LiMgPb2 in P4/mmm / r2SCAN / energy above the hull (EAH) 16 meV atom⁻¹ / cohesive energy 2.44 eV per atom / electronic density of states at the Fermi level N(EF) 0.32 per eV per atom / γ_band 3.08 mJ/(mol K²) / ρ_calc 7.68 g/cm^3 / E_form (SOC) -0.217 eV per atom
TiPdNi2Ge2 in P4mm / PBEsol+DMFT / coefficient of the T-linear term in the electronic heat capacity 21.108 mJ/(mol K²)